First-principles data

## F-43m ZnTe(100) on F-43m AlSb(100), fit 2
r2SCAN+rVV10 with dielectric-dependent hybrid r2SCAN band edges results
remark: this method missed its lab check
conduction band offset ΔE$_{c}$ (positive if lower in AlSb): 0.54 eV

## cubic AlP(110) on a tetragonal CuGaS$_{2}$(110) substrate
r2SCAN+rVV10 results
remark: this method missed its lab check
conduction band offset ΔE$_{c}$ (positive if lower in CuGaS$_{2}$): 0.12 eV

## Pm-3m Sr3BiN(110) on Imma MgB7(011)
r2SCAN+rVV10 with HSE06 band edges results
conduction band offset ΔE$_{c}$ (positive if lower in MgB$_{7}$): -0.64 eV